Computed values

| Compound | Case | Theory | Remark | (0/2+) charge transition level above the VBM [eV] | (0/2+) charge transition level below the CBM [eV] |
|---|---|---|---|---|---|
| Zn$_{2}$SiO$_{4}$-III | point defect Si$_\text{i}$ | DD-RSH-CAM | further charges may be stable | 5.49 | 1.57 |